Computed values

crystal; space group; system; method; remark; result
columbite CaNb2O6(100) on a cubic AlAs(110) substrate; -; -; r2SCAN+rVV10; -; "work of separation per unit area 0.621 J/m2; shortest nearest-neighbour distance across the interface 1.78 Å; interface dipole Δ -2.52 eV"
Ag2PbMnBr8; #10; -; r2SCAN+U+rVV10; -; "silver 4d occupation number per atom 9.7; occupied Ag 4d band centre relative to E_F -3.10 eV; lead 6s occupation number per atom 1.9; occupied Pb 6s band centre relative to E_F -6.82 eV; lead 6p occupation number per atom 1.5; manganese 3d occupation number per atom 5.2"
Au2NbVS4; #187; -; r²SCAN; The state that began with all its spins parallel has lost its moments, and lies 56 meV per spin above this order in r2SCAN, which is far less than parallel spins do in the model. So its spins don't follow the model, and none of these values can be relied on; average on-site plus induced spin moment μ_s per V 0.87 μB
InGeTe3; #148; -; HSE06; -; "calculated smallest valence-to-conduction band separation at the same k-point 1.31 eV; calculated band gap with SOC 1.03 eV; volumetric mass density 5.52 g/cm³; signed distance to the hull of all other phases (positive above) -10 meV/atom"
Y12Pd6Al; #204; -; r²SCAN; -; "shear elastic modulus 24.4 GPa; Young's modulus (Y) 64.9 GPa; lateral contraction ratio ν 0.33; volumetric mass density 5.85 g/cm³; incompressibility K 62.8 GPa; A_U 0.14"
BaGaSi; #187; -; PET-OMat-S (machine-learned potential); -; heat of formation -0.44 eV per atom
ScVSbO6; #15; -; r2SCAN+U; -; "stiffness matrix element C44 93.9 GPa; stiffness matrix element C55 99.2 GPa; stiffness matrix element C66 102 GPa; stiffness matrix element C15 -9.9 GPa; stiffness matrix element C25 13.4 GPa; stiffness matrix element C35 5.4 GPa"
Ca2Rh3IrSi4; #115; -; r²SCAN; -; "rhodium 4d occupation number per atom 8.5; occupied Rh 4d band centre relative to E_F -3.25 eV; iridium 5d occupation number per atom 8.2; occupied Ir 5d band centre relative to E_F -3.54 eV; silicon 3p occupation number per atom 2.9; occupied Si 3p band centre relative to E_F -3.92 eV"
magnesium indium sulfide; #121; -; r2SCAN+rVV10; -; specific heat at constant volume at 298 K 0.410 J/g·K
Mn2CuSbN; #123; -; r²SCAN; -; "maximum on-site magnetic moment 3.51 μB; saturation magnetic polarisation J_s 0.00 T; magnitude of the spin polarization at the Fermi level 0.00 %; E(lowest non-FM order) − E(FM) -239 meV per magnetic atom"
Sc8PtAu2; #12; neutral platinum vacancy defect (v_{Pt}), under platinum-rich conditions; r²SCAN; -; E_f 4.06 eV
silver zinc tin sulfide; #82; zinc on the silver site (Zn_{Ag}), Wyckoff position 2a (0, 0, 0); r2SCAN with HSE06 band edges; -; "(+1/0) CTL above the VBM 1.61 eV; (+1/0) CTL below the CBM 0.03 eV"
GaAl2Te3; #12; -; r2SCAN+rVV10; -; stiffness matrix element C46 7.8 GPa
SrLa2InN; #10; aluminum atom occupying an indium lattice site (Al_{In}), 1/6 substitution; r²SCAN; -; "unit-cell edge length a 5.131 Å; b-axis lattice constant 5.130 Å; unit-cell parameter c 5.245 Å; average nearest-neighbor distance at the 12-coordinate dopant site 3.641 Å; relative variation of the volume per atom -0.367 %"
Dy2Pd2Cd; P4/mbm; -; r²SCAN; -; electronic density of states at the Fermi level N(E_F) 0.66 per eV per atom
BaAg2SnSe4; I222; Sn vacancy; HSE06; -; "(0/-1) CTL above the VBM 0.03 eV; (0/-1) CTL below the CBM 0.83 eV; (-1/-2) CTL above the VBM 0.13 eV; (-1/-2) CTL below the CBM 0.74 eV"